DFT results

Ga2AlN3 in Cc was studied in DFT-PBE, where its unit-cell volume equals 273.2 Å³ and its number of formula units Z equals 4.